Simulation summary

GGA-PBEsol gives GaAl2In2BP6 (Cm) a cell volume V (Z = 2) of 483.3 Å³.
r²SCAN gives monoclinic K₂TmYO₄ (P2/m) a cell volume V (Z = 1) of 125.4 Å³.
r²SCAN predicts that orthorhombic CaMn₄Al₆Si₂ (Immm) has a cell volume V (Z = 2) of 390.5 Å³ and a volume per atom of 15.02 Å³.
HSE gives monoclinic AgZnGaTe₃ (Cm) a cell volume V of 363.6 Å³, a number of atoms in the cell of 12 and a volume per atom of 30.30 Å³.
B3LYP gives NaCu15Al16Se24S8 (P1) a cell volume V of 1423 Å³ and a number of atoms in the cell of 64.
revTPSS gives rhombohedral CaSnS₃ (R3̄c) a cell volume V (hexagonal axes, Z = 6) of 695.5 Å³.
r²SCAN predicts that cubic BiGaO₃ has a cell volume V (Z = 1) of 57.55 Å³ and a volume per atom of 11.51 Å³.
r²SCAN predicts that monoclinic Sc₂FeAlSi (C2/m) has a cell volume V (Z = 4) of 353.0 Å³.
r²SCAN predicts that cubic LiMgPdSn (F4̄3m) has a cell volume V of 269.4 Å³ and a number of atoms in the cell of 16.
HSE predicts that TiSSe (Pnma) has a cell volume V (12 atoms) of 279.5 Å³.
r²SCAN predicts that orthorhombic Gd₂Ni₈AlGe (Immm) has a cell volume V of 333.5 Å³ and a number of formula units Z of 2.
SCAN predicts that In2Sn (Fm-3m) has a cell volume V of 363.9 Å³ and a number of atoms in the cell of 12.
MACE-MPA-0+D3(BJ) (machine-learned potential) predicts that orthorhombic ScPb₂SbO₆ (Imm2) has a cell volume V of 274.5 Å³, a number of atoms in the cell of 20 and a volume per atom of 13.72 Å³.
r²SCANh predicts that tetragonal SrLu₂Al₂O₇ (I4/mmm) has a cell volume V of 258.2 Å³, a number of atoms in the cell of 24 and a volume per atom of 10.76 Å³.
rVV10 gives Mn2Ge2Se2TeS (Pm) (remark: not the ground state) a cell volume V (8 atoms) of 185.0 Å³.
MACE-MPA-0 (machine-learned potential) gives cubic TiMoMn₄ (F4̄3m) a cell volume V of 303.4 Å³ and a number of formula units Z of 4.